DFT results

BaAlGe (P-6m2); r²SCAN; phonon entropy at 50 K: 20.7 J/(mol K); phonon entropy at 100 K: 50.7 J/(mol K); phonon entropy at 200 K: 92.4 J/(mol K); phonon entropy at 298 K: 120.0 J/(mol K); phonon entropy at 600 K: 170.7 J/(mol K); phonon entropy at 1000 K: 208.5 J/(mol K)
PrFe2Ge2 (#139); r²SCAN; E_hull: 19 meV/atom; D(E_F): 0.46 per eV per atom; Sommerfeld parameter γ from the bare DOS at E_F: 5.45 mJ/(mol K²); crystal density: 7.41 g/cm³; net non-4f magnetic moment: 5.39 μB per formula unit